Computed values

Formula & Space group & Method & Unit cell volume [Å³] & Number of formula units Z & Volume per atom [Å³] \\
\hline
In7 Pb5 & Pmm2 & GGA-PBEsol & 331.9 & 1 & 27.66 \\